DFT results

[r2SCAN meta-GGA] TiWTc2 (No. 139): net spin moment = 0.00 μ_B/atom
[r2SCAN meta-GGA] Y3InN4 (Pm-3m): net spin moment = 0.00 μ_B/atom
[r2SCAN+rVV10] 3R-gallium monoselenide: net spin moment = 0.00 μ_B/atom
[r2SCAN meta-GGA] Rb5TaCu2P4 (No. 7): net spin moment = 0.00 μ_B/atom